{"compound": "Al5Ag2", "space_group": "C2/m", "method": "EAM (force field)", "unit-cell volume (Z = 2) [Å³]": 234.0}
{"compound": "Ag4Cl2IBr", "space_group": "Aem2", "method": "r2SCAN", "cell volume (32 atoms) [Å³]": 942.9, "volume per atom [Å³]": 29.47}
{"compound": "MgPd2Al", "space_group": "Fm-3m", "method": "PET-OMAD-S (machine-learned potential)", "volume of the conventional unit cell [Å³]": 234.5, "number of atoms in the cell": 16}
{"compound": "1T-TaS2", "method": "HSE06+D3(BJ)", "unit cell volume [Å³]": 53.89, "number of atoms in the cell": 3}
{"compound": "PtBa2Te", "space_group": "Fm-3m", "method": "r2SCAN+rVV10", "unit cell volume [Å³]": 519.7, "number of formula units Z": 4}
{"compound": "NbCaO2N", "space_group": "I212121", "method": "r2SCAN+rVV10", "cell volume [Å³]": 245.4, "number of formula units Z": 4}
{"compound": "Cd3Zn2S2Te3", "space_group": "Imm2", "method": "HSE06", "cell volume (20 atoms) [Å³]": 571.2}
{"compound": "Hf6Mo3TlIn2", "space_group": "Cmmm", "method": "HSE03", "unit cell volume [Å³]": 483.8, "number of formula units Z": 2, "volume per atom [Å³]": 20.16}